DFT results

rubidium uranium fluoride (RbUF₆) [R3̄, No. 148] by HSE06 hybrid DFT (remark: doubtful; without LO-TO splitting) -> ω_max(Γ) 615 cm-1
2D heterostructure CaI₂/CdPSe₃ by HSE06 with r2SCAN's spin-orbit shift -> theoretical bandgap of the bottom layer 2.37 eV, theoretical bandgap of the top layer 4.65 eV
MoCo3Si5 [I-4m2], neutral Mo-on-Si antisite (site 3 of 3), 36-atom cell, from the pure elements by DFT (PBEsol) -> defect formation energy 1.51 eV
RhSb [Pnma], (011) surface, ending in Sb over Rh by r2SCAN meta-GGA -> azimuthally averaged tensile surface stress 1.5 N/m
tetragonal CuAlS₂ (101)/tetragonal Ba₄As₂O (101) interface by r2SCAN+rVV10 with HSE06 band edges -> valence band offset ΔE_v (positive if lower in the substrate) -1.88 eV, conduction band offset ΔE_c (positive if lower in the substrate) 0.13 eV
inverse spinel NiFe₂O₄ [Imma, No. 74], gap: HSE06, wavelength: 589, thickness: 50 by r2SCAN+U with independent particles and HSE06's gap, at long wavelengths -> static refractive index in the independent-particle approximation 2.26, IPA birefringence Δn(0) in the static limit 0.070 [lab value: NiFe2O4 (trevorite, Fd-3m): refractive index 2.3 (at 589 nm)]
rubidium gold iodide (Rb₅AuI₄) [I4/mmm, No. 139], +1.5% isotropic strain within the (001) plane by r2SCAN meta-GGA (remark: without LO-TO splitting) -> ω_max(Γ) 93 cm-1
rubidium thallium fluoride (Rb₅TlF₆) [C2/m, No. 12] by r2SCAN meta-GGA -> theoretical bandgap 5.29 eV
HfRh5As [P4/mmm] by r2SCAN meta-GGA -> Im ε_inter at ħω = 3 eV 15, Im ε_inter at ħω = 5 eV 12
triclinic NbS₃, S monovacancy, 2i position, fractional coordinates 0.38, 0.38, 0.19 by r2SCAN+rVV10 with HSE06 band edges -> E_ZPL (electron capture, initial charge +1) 0.71 eV, relaxation energy E_rel (electron capture, initial charge +1) 0.28 eV, avg. phonon energy (e⁻ capture at q = +1) 26 meV, S (Huang–Rhys, lower bound) for e⁻ capture at q = +1 10.8, configuration-coordinate crossing-point barrier for electron capture by the +1 charge state 0.16 eV, photoluminescence peak energy for radiative recombination of a conduction-band electron with the defect in charge state +1 0.43 eV
yttrium ruthenium lead germanide (Y₃RuPb₃Ge₂) [P6̄2m, No. 189] by r2SCAN meta-GGA -> theoretical density 8.798 g/cm³, mean nearest-neighbor separation 2.940 angstrom, lattice parameter along the a axis 7.647 angstrom, lattice parameter c 4.229 angstrom, avg. NN distance at the Pb site (6 neighbors) 3.010 angstrom
Ba1 C1 F2 O3 Zn1 [P6₃/m, No. 176] by r2SCAN meta-GGA -> absolute value of the nuclear quadrupole coupling constant of zinc 7.34 MHz, frequency of the uppermost Zn NQR line 2.20 MHz, electric field gradient V_zz at C 3.05 ×10²¹ V/m², carbon electric field gradient (EFG) asymmetry parameter 0.00, electric field gradient V_zz at O 11.7 ×10²¹ V/m², oxygen electric field gradient (EFG) asymmetry parameter 0.58
(100) N2 S2 Sr5 surface [C2/m, No. 12], d_slab = 11.3 Å by HSE06 hybrid DFT -> γ_surf 0.41 J/m^2
Pt6FeIr [P-3m1] by MACE-MPA-0 (machine-learned potential) -> average volume per atom 15.2 A^3/atom
Sb3 Sc1 Se6 [R3̄m, No. 166] by rev-vdW-DF2 -> relative energy vs. the R3m ordering with 17% heteroatomic pairs 3.418 meV/atom
vanadium gallium boride (V₂GaB) [P6₃/mmc, No. 194] by r2SCAN+rVV10 -> theoretical bandgap 0.00 eV
calcium magnesium sulfide (Ca₄MgS₅) [Immm, No. 71], p-type transport by r2SCAN with spin–orbit coupling -> Seebeck coefficient α for a doping density of 1e+18/cm³ at 300 K 527 μV K⁻¹, Seebeck coefficient α for a doping density of 1e+19/cm³ at 300 K 333 μV K⁻¹, Seebeck coefficient α for a doping density of 1e+20/cm³ at 300 K 164 μV K⁻¹, Seebeck coefficient α for a doping density of 1e+21/cm³ at 300 K 57 μV K⁻¹
V-Cr-Co compound V₅Cr₄Co [P4/mmm, No. 123] by r2SCAN meta-GGA -> Fermi-level density of states 0.81 per eV per atom
CS2 [Pnma] by r2SCAN+D3(BJ) -> average volume per atom 25.8 A^3/atom
Rb2PdCl4 [P4/mmm], on the lattice of K2PdCl4 by optB88-vdW (remark: doubtful) -> hole effective mass m_h* harmonically averaged over directions 2.587 m0
At2 In1 [Pnna, No. 52] by r2SCAN+rVV10 -> E above hull 8 meV/atom, theoretical density 6.60 g/cm³, E_form (SOC) -0.327 eV/atom
La3CmO4Cl4 [Pmm2] by HSE06 hybrid DFT -> theoretical smallest direct gap 5.65 eV, theoretical band-gap energy (incl. SOC) 4.98 eV
Ba-In-Ga compound BaIn₁₁Ga [C2/m, No. 12] by r2SCAN meta-GGA -> Im ε_inter at ħω = 0.5 eV 178, Im ε_inter at ħω = 0.75 eV 113, Im ε_inter at ħω = 1 eV 80, Im ε_inter at ħω = 1.25 eV 60, Im ε_inter at ħω = 1.5 eV 42, Im ε_inter at ħω = 2 eV 22
Pd(111) on TiO2(101) (anatase structure) by r2SCAN+rVV10 (remark: this method failed a lab check: a work of adhesion's change between two substrates) -> reversible work per unit area to separate the interface into two free surfaces 0.93 J/m^2, effective work of adhesion min(W_sep, 2γ_metal) 0.93 J/m^2, contact angle θ 120 deg